First-principles data

- rhombohedral Zn3InGaSe6 [R3m]: r²SCAN unit cell volume (hexagonal axes, 33 atoms) 792.4 Å³
- orthorhombic KMo2Br7 [Cmcm]: r2SCAN+rVV10 unit cell volume (Z = 4) 1192 Å³, volume per atom 29.81 Å³
- Ba2Zn2AsSbF2 [P4mm]: vdW-DF-cx unit cell volume (8 atoms) 175.8 Å³, volume per atom 21.98 Å³
- tetragonal TiWRuPt [P4mm]: PET-OMat-S (machine-learned potential) unit cell volume (4 atoms) 62.44 Å³
- WMo2Se3Te3 [Cm]: r2SCAN+D3(BJ) unit cell volume (18 atoms) 416.1 Å³, volume per atom 23.11 Å³
- orthorhombic Cs2PbAs2 [Ibam]: r2SCAN+rVV10 unit cell volume (Z = 4) 816.6 Å³, volume per atom 40.83 Å³
- LuAlO3 [I4/mcm]: r²SCAN unit cell volume 196.0 Å³, number of atoms in the cell 20
- rhombohedral LiPt2Ga4 [R-3m]: r²SCAN unit cell volume (hexagonal axes) 326.6 Å³, number of formula units Z 3